Computed values

With r²SCAN, we obtain for Sc₂SbS (space group C2/m) a density of states N(E) averaged over approximately E_F ± 0.4 eV of 0.451 states/eV per atom and a largest normal-mode wavenumber at the simulation cell's Brillouin-zone center of 293.9 cm^-1.